DFT results

1. ZrHf₂CuN [P4/mmm, #123]: DFT (r2SCAN) unit cell volume 83.41 Å³, number of atoms in the cell 5
2. InAlN2 [P3m1]: PET-MAD-S 1.6 (machine-learned potential) unit cell volume 51.51 Å³, number of formula units Z 1
3. AgAlS₂ [P3m1, #156]: AM05 unit cell volume (Z = 1) 71.68 Å³
4. Ca2BiI [P-6m2]: r²SCAN+rVV10 conventional cell volume 141.5 Å³, number of atoms in the cell 4
5. Cd₂SiTe₄ [I4̄2m, #121]: vdW-DF3-opt2 unit-cell volume (14 atoms) 474.7 Å³
6. FeO(OH) [Cm]: r²SCAN+U unit cell volume (40 atoms) 444.4 Å³
7. B20 PtAl [P213]: DFT (PBEsol) unit cell volume (Z = 4) 115.4 Å³, volume per atom 14.43 Å³
8. GeSi₇ [Cm, #8]: DFT (PBEsol) unit cell volume 325.4 Å³, number of formula units Z 2
9. Cd3Hg2Te5 [I-4m2]: Stillinger-Weber (force field) volume of the unit cell 677.4 Å³, number of formula units Z 2
10. YGa₃N₄ [Pm3̄m, #221]: SevenNet-0+D3(BJ) (machine-learned potential) volume of the conventional unit cell 89.44 Å³, number of atoms in the cell 8
11. Cs₄Te₃SeS₂ [P1, #1]: r²SCAN+rVV10 conventional cell volume 387.4 Å³, number of formula units Z 1, volume per atom 38.74 Å³
12. Cd₄ZnSe₅ [I4̄m2, #119]: DFT (r2SCAN) unit cell volume 551.6 Å³, number of atoms in the cell 20
13. Ca₉In₄H [I4/m, #87]: DFT (r2SCAN) unit cell volume (28 atoms) 838.6 Å³
14. Mn2Ga2Ge [P-3m1]: TM (remark: doubtful: the cell isn't fully relaxed) conventional cell volume (5 atoms) 72.58 Å³
15. TaRu₄Al₃ [P4/mmm, #123]: hybrid DFT (HSE06) volume of the unit cell (Z = 1) 110.0 Å³
16. Ti3CN2 [P-3m1]: DFT (r2SCAN) conventional cell volume 58.16 Å³, number of atoms in the cell 6, volume per atom 9.694 Å³
17. Hf₂IrCo₃ [R3̄m, #166]: PET-OMat-S (machine-learned potential) cell volume (hexagonal axes) 258.8 Å³, number of atoms in the cell 18
18. NaLiV₂S₄ [P3̄m1, #164]: hybrid DFT (HSE06) unit cell volume 120.3 Å³, number of formula units Z 1, volume per atom 15.04 Å³
19. MoTeO₆ [R3̄, #148]: DFT (r2SCAN) unit cell volume (hexagonal axes, Z = 3) 289.7 Å³
20. GeSi₃ [P2/m, #10]: Tersoff (force field) conventional cell volume (8 atoms) 165.1 Å³
21. TlAgRuF₆ [C2, #5]: DFT (r2SCAN) volume of the unit cell (18 atoms) 326.2 Å³
22. Ba₂ZrSnO₆ [P4/mmm, #123]: DFT (r2SCAN) volume of the unit cell (10 atoms) 145.2 Å³, volume per atom 14.52 Å³
23. BePbAs₂ [R3m, #160]: PET-MAD-S 1.6 (machine-learned potential) unit-cell volume (hexagonal axes) 285.1 Å³, number of formula units Z 3
24. monoclinic Li₂ZrO₃: hybrid DFT (HSE06) unit cell volume 242.4 Å³, number of formula units Z 4
25. La₁₁Co₄In₉ [P2/m, #10]: DFT (r2SCAN) cell volume 660.5 Å³, number of formula units Z 1
26. CdSiF₆ [R3̄, #148]: AM05 volume of the unit cell (hexagonal axes, Z = 3) 286.9 Å³, volume per atom 11.96 Å³
27. Ru₂NiAl₃ [P4/mmm, #123]: hybrid DFT (HSE06) unit-cell volume (Z = 1) 76.58 Å³
28. Sc₅ZrIn₄ [P4/mmm, #123]: DFT (r2SCAN) unit-cell volume (Z = 1) 226.4 Å³
29. Cs₂NiO₃ [P1̄, #2]: r²SCAN+U cell volume 260.0 Å³, number of atoms in the cell 12, volume per atom 21.67 Å³
30. Ga₂VO₄ [Imma, #74]: r²SCAN+U unit cell volume (28 atoms) 292.3 Å³
31. Be₄SeS₃ [P4̄3m, #215]: optB88-vdW unit cell volume 119.8 Å³, number of atoms in the cell 8, volume per atom 14.97 Å³
32. Ti₂GaC MAX phase [P6₃/mmc, #194]: DFT (r2SCAN) cell volume 108.9 Å³, number of atoms in the cell 8